Within r²SCAN, magnesium antimonide (Mg15Sb) in P-6m2, #187 is found to have a bulk modulus B of 41 GPa.
Li3Ag2AuAt6 in P31m was studied in GGA-PBEsol, where its bulk modulus B equals 21 GPa.
Within r²SCAN, the Ta-Rh compound TaRh2 in Pnma, #62 is found to have a bulk modulus B of 255 GPa.
the Ta-Rh-Ni-Mn compound TaRhNiMn in I-4m2, #119 was studied in GGA-PBEsol (remark: not the ground state), where its bulk modulus B equals 209 GPa.